Computed values

monoclinic Mg5CdS6 (magnesium cadmium sulfide) in C2/m by DFT (r2SCAN) => isochoric heat capacity C_V at T = 50 K 47 J/(mol K), isochoric heat capacity C_V at T = 100 K 151 J/(mol K), isochoric heat capacity C_V at T = 200 K 245 J/(mol K), isochoric heat capacity C_V at T = 298 K 272 J/(mol K), isochoric heat capacity C_V at T = 600 K 293 J/(mol K), isochoric heat capacity C_V at T = 1000 K 296 J/(mol K)
hexagonal YInSeS in P-6m2 by r2SCAN+rVV10 => isochoric heat capacity C_V at T = 50 K 42.8 J/(mol K), isochoric heat capacity C_V at T = 100 K 72.8 J/(mol K), isochoric heat capacity C_V at T = 200 K 91.2 J/(mol K), isochoric heat capacity C_V at T = 298 K 95.6 J/(mol K), isochoric heat capacity C_V at T = 600 K 98.8 J/(mol K), isochoric heat capacity C_V at T = 1000 K 99.2 J/(mol K)
trigonal ZnInMoF6 (zinc indium molybdenum fluoride) in P312 by r2SCAN+U => isochoric heat capacity C_V at T = 50 K 61.2 J/(mol K), isochoric heat capacity C_V at T = 100 K 113.4 J/(mol K), isochoric heat capacity C_V at T = 200 K 172.8 J/(mol K), isochoric heat capacity C_V at T = 298 K 196.2 J/(mol K), isochoric heat capacity C_V at T = 600 K 216.9 J/(mol K), isochoric heat capacity C_V at T = 1000 K 221.4 J/(mol K)
orthorhombic TaFeGe (tantalum iron germanide) in Pnma by DFT (r2SCAN) => isochoric heat capacity C_V at T = 50 K 18.3 J/(mol K), isochoric heat capacity C_V at T = 100 K 43.5 J/(mol K), isochoric heat capacity C_V at T = 200 K 63.6 J/(mol K), isochoric heat capacity C_V at T = 298 K 69.3 J/(mol K), isochoric heat capacity C_V at T = 600 K 73.5 J/(mol K), isochoric heat capacity C_V at T = 1000 K 74.4 J/(mol K)
ZnSc2O4 spinel by DFT (r2SCAN) => isochoric heat capacity C_V at T = 50 K 13.3 J/(mol K), isochoric heat capacity C_V at T = 100 K 46.2 J/(mol K), isochoric heat capacity C_V at T = 200 K 104.3 J/(mol K), isochoric heat capacity C_V at T = 298 K 134.4 J/(mol K), isochoric heat capacity C_V at T = 600 K 163.1 J/(mol K), isochoric heat capacity C_V at T = 1000 K 170.1 J/(mol K)
tetragonal Hf2Ni2InBi intermetallic in I-42d by DFT (r2SCAN) => isochoric heat capacity C_V at T = 50 K 47.4 J/(mol K), isochoric heat capacity C_V at T = 100 K 102.0 J/(mol K), isochoric heat capacity C_V at T = 200 K 134.4 J/(mol K), isochoric heat capacity C_V at T = 298 K 142.2 J/(mol K), isochoric heat capacity C_V at T = 600 K 147.6 J/(mol K), isochoric heat capacity C_V at T = 1000 K 148.8 J/(mol K)
MgSiO3 in Pbcn by DFT (r2SCAN) => isochoric heat capacity C_V at T = 50 K 6.0 J/(mol K), isochoric heat capacity C_V at T = 100 K 24.5 J/(mol K), isochoric heat capacity C_V at T = 200 K 59.5 J/(mol K), isochoric heat capacity C_V at T = 298 K 80.5 J/(mol K), isochoric heat capacity C_V at T = 600 K 108.5 J/(mol K), isochoric heat capacity C_V at T = 1000 K 118.0 J/(mol K); vs experiment: MgSiO3 (phase not stated): heat capacity = 81.4 J/(mol K) (295.3 K, sample contained 5.6% Mg2SiO4; corrected for free silica)
tetragonal SrAgSeF in P4/nmm by DFT (r2SCAN) => isochoric heat capacity C_V at T = 50 K 39.6 J/(mol K), isochoric heat capacity C_V at T = 100 K 70.4 J/(mol K), isochoric heat capacity C_V at T = 200 K 89.6 J/(mol K), isochoric heat capacity C_V at T = 298 K 94.8 J/(mol K), isochoric heat capacity C_V at T = 600 K 98.4 J/(mol K), isochoric heat capacity C_V at T = 1000 K 99.2 J/(mol K)
orthorhombic Ca2MgSe3 (calcium magnesium selenide) in Immm by DFT (r2SCAN) => isochoric heat capacity C_V at T = 50 K 46.8 J/(mol K), isochoric heat capacity C_V at T = 100 K 101.4 J/(mol K), isochoric heat capacity C_V at T = 200 K 134.4 J/(mol K), isochoric heat capacity C_V at T = 298 K 142.2 J/(mol K), isochoric heat capacity C_V at T = 600 K 147.6 J/(mol K), isochoric heat capacity C_V at T = 1000 K 148.8 J/(mol K)
alpha-BaCu2Se2 by DFT (r2SCAN) => isochoric heat capacity C_V at T = 50 K 59.0 J/(mol K), isochoric heat capacity C_V at T = 100 K 98.5 J/(mol K), isochoric heat capacity C_V at T = 200 K 117.0 J/(mol K), isochoric heat capacity C_V at T = 298 K 121.0 J/(mol K), isochoric heat capacity C_V at T = 600 K 124.0 J/(mol K), isochoric heat capacity C_V at T = 1000 K 124.5 J/(mol K)
rhombohedral GaF3 (gallium fluoride) in R-3c by DFT (r2SCAN) => isochoric heat capacity C_V at T = 50 K 10.4 J/(mol K), isochoric heat capacity C_V at T = 100 K 34.4 J/(mol K), isochoric heat capacity C_V at T = 200 K 66.0 J/(mol K), isochoric heat capacity C_V at T = 298 K 80.8 J/(mol K), isochoric heat capacity C_V at T = 600 K 94.0 J/(mol K), isochoric heat capacity C_V at T = 1000 K 97.6 J/(mol K); vs experiment: heat capacity = 89.01 J/(mol K) (298 K)
rhombohedral CsBi(SeO4)2 in R-3 by DFT (r2SCAN) => isochoric heat capacity C_V at T = 50 K 88 J/(mol K), isochoric heat capacity C_V at T = 100 K 137 J/(mol K), isochoric heat capacity C_V at T = 200 K 196 J/(mol K), isochoric heat capacity C_V at T = 298 K 229 J/(mol K), isochoric heat capacity C_V at T = 600 K 275 J/(mol K), isochoric heat capacity C_V at T = 1000 K 289 J/(mol K)